Simulation summary

β-Si3N4 (P6_3/m, No. 176), (B(Si)–P(Si)) defect complex
functional: r2SCAN meta-GGA
remark: some electrons of B_Si–P_Si(-4) may be the host's own; B_Si–P_Si(-4) may not be converged
trap level Et − Ev (−4/−2): 4.96 eV